DFT results

rhombohedral ordered Mg₀.₂Cd₀.₈Te in R3m; r2SCAN and r2SCAN+rVV10; largest Pockels coefficient: 5.83 pm/V; largest n3r: 106 pm/V; largest n3r over the permittivity along the field: 10.9 pm/V
hexagonal B₄HfSc in P6/mmm; DFT (r2SCAN); quadrupole coupling size (Hf): 770 MHz; highest NQR line (Hf): 165 MHz; field gradient Vzz (B): 0.30 ×10²¹ V/m²; field gradient's asymmetry (B): 0.00; quadrupole coupling size (B): 0.298 MHz; highest NQR line (B): 0.149 MHz
monoclinic SSeSnZn in P2/m; hybrid DFT (HSE06); formation energy: -0.4 eV/atom
TiNiSn(100) covered by monoclinic Ga₂O₃(100); r2SCAN+rVV10; work of separation: 0.83 J/m²; shortest distance across: 1.95 Å; interface dipole: 0.21 eV
tetragonal ordered Sc₂Ga₂.₅Al₀.₅ in P4/m; DFT (r2SCAN); states at the Fermi level per eV per atom of its element (Sc 3d): 0.74; states at the Fermi level per eV per atom of its element (Ga 4s): 0.032; states at the Fermi level per eV per atom of its element (Ga 4p): 0.25; states at the Fermi level per eV per atom of its element (Al 3p): 0.16
monoclinic praseodymium diphosphide in P2₁/c; DFT (r2SCAN); reflectance (450 nm): 41 %; reflectance (550 nm): 40 %; reflectance (633 nm): 42 %; reflectance (650 nm): 42 %
M'-yttrium tantalate; DFT (r2SCAN); mean longitudinal polar phonon: 73 meV
tetragonal Cu₂NiO₄ in I4₁/a; r2SCAN+U; nearest neighbours (Cu–O): 1.83 Å; nearest neighbours (Ni–O): 2.05 Å
monoclinic As₅ITe₇ in Cm; r2SCAN+rVV10; hole mass (along b): 0.19 m_e; hole mass (at 4° from [10−1]): 1.2 m_e; hole mass (at 3° from [101]): 3.3 m_e
trigonal Br₆Li₂Os in P3̄1m; r2SCAN+rVV10; field gradient Vzz (Li): 0.00 ×10²¹ V/m²; field gradient Vzz (Br): 35.3 ×10²¹ V/m²; quadrupole coupling size (Br): 263 MHz; highest NQR line (Br): 132 MHz
monoclinic CsH₆KO₁₀STe in P2₁/c; r2SCAN shifted to the HSE06 gap; refractive index at 589 nm (along b): 1.58; refractive index at 589 nm (at 17° from c): 1.58; refractive index at 589 nm (at 19° from a): 1.59
monoclinic C₁₆H₁₆N₂O₄S in P2₁; r2SCAN+rVV10; electrons per atom (filled shells, N 2p): 2.6; band centre from the valence band top (filled shells, N 2p): -4.89 eV; electrons per atom (filled shells, S 3p): 1.5; band centre from the valence band top (filled shells, S 3p): -6.77 eV